First-principles data

* K₂SiF₆(110) [Fm3̄m] contacted by Al(110) [Fm3̄m], lattice match 2: r2SCAN+rVV10 with HSE06 band edges (remark: this method failed a lab check: a barrier's change between two metals on one substrate) electron Schottky barrier 2.66 eV, hole Schottky barrier 7.55 eV
* trigonal TlSrUBr₆ (P3̄1c, No. 163): r2SCAN+U distance between the nearest uranium and bromine atoms 2.93 angstrom, distance between the nearest strontium and bromine atoms 3.05 angstrom, distance between the nearest thallium and bromine atoms 3.35 angstrom
* monoclinic NaSnF₅ (C2/c, No. 15), 119Sn Mössbauer spectroscopy: r²SCAN tin isomer shift referenced to SnO₂ or CaSnO₃ -0.24 mm/s, quadrupole splitting ΔEQ of Sn -1.72 mm/s, Vzz(Sn) 20.6 ×10²¹ V/m², asymmetry parameter η of the Sn EFG tensor 0.14
* tetragonal Sc₂MnPtC (P4/mmm, No. 123): r²SCAN mean atoms-in-molecules (AIM) charge on Sc 1.68 e, mean atoms-in-molecules (AIM) charge on Mn 0.65 e, mean atoms-in-molecules (AIM) charge on Pt -2.04 e, mean atoms-in-molecules (AIM) charge on C -1.98 e
* orthorhombic Sr₂LaAu₃ (Cmmm, No. 65): r²SCAN visible light transmittance of a 10 nm film 59 %, spectral width of the hyperbolic regime 0.00 eV, ⟨ε2^inter⟩ (800–2500 nm) 25
* Ba2Mg12Sn7 (P-3): HSE06 calculated lowest direct bandgap 0.57 eV, calculated band gap including spin-orbit coupling 0.00 eV
* V₂CSn MAX phase(112̄0) slab, 6.2 Å film: PBEsol density of states N(E) averaged over approximately EF ± 0.2 eV 0.930 states/eV per atom
* alpha-LaS₂ (P2₁/c, No. 14): r2SCAN + spin-orbit coupling (remark: The undoped crystal's own electrons and holes change the coefficient by 10 μV/K or more up to 10¹⁸ per cm³ at 900 K, and the second set's often at heavier doping and lower temperature too. Those values hang on the gap, and on giving electrons and holes the same relaxation time. r2SCAN usually makes a gap too narrow. HSE06 gives these bands a gap of 1.33 eV) thermoelectric power of the undoped crystal at 600 K with density-of-states scattering -695 μV/K, thermoelectric power of the undoped crystal at 900 K with density-of-states scattering -467 μV/K
* tetragonal Bi₂CuO₄ (P4/ncc, No. 130): r2SCAN+U bulk modulus 61 GPa
* KPdCr2O8 (P-3): r²SCAN hole eff. mass (ab plane) 2.1 mₑ
* Sr7CaPt2O12 (R32), at 600 K: r²SCAN percentage ratio of third-order to harmonic forces under classical thermal sampling 22, four-phonon percentage of the total scattering rate of heat-carrying phonons 8, coherence contribution to lattice thermal conductivity in percent 23
* triclinic C₁₂H₈Br₂AuN₄ (P1̄, No. 2), at 2.5 GPa: rVV10 atomic volume 11 Å3/atom